Calculated properties

N/Cl co-terminated diamond (111) (66.7% N, 33.3% Cl, ε = −2%) / PBEsol / grafting energy E_graft 0.793 eV per site
Si(111) with mixed As/CF₃/P termination (1/3 ML each) under −0.5% strain / VASP (PBE) / grafting energy E_graft -0.00468 eV per site / ionisation energy 5.96 eV / Eea 5.44 eV
+1% strained Si(111) with a mixed 2:1 OCH₃/F termination / our DFT code (LDA) / grafting energy E_graft -0.758 eV per site / ionisation energy 4.50 eV
⅓ H + ⅓ NC + ⅓ OH on the Si face of 3C-SiC(111) / VASP (PBE) / grafting energy E_graft -0.413 eV per site / ionisation energy 7.55 eV / Eea 6.20 eV
H on strained Si(111) (ε = +2%) / PBEsol / grafting energy E_graft 0.000 eV per site
(2/3 ML P + 1/3 ML Cl)/Ge(111) under an applied strain of +2.5% / our DFT code (LDA) / grafting energy E_graft 0.448 eV per site / ionisation energy 5.89 eV / Eea 5.89 eV
Br adsorbed on the Si-terminated 3C-SiC(111) surface strained by −2.5% / PBEsol / grafting energy E_graft 0.383 eV per site